optB88-vdW gives PbBrI (R3m) a cell volume V (hexagonal axes, 9 atoms) of 363.7 Å³.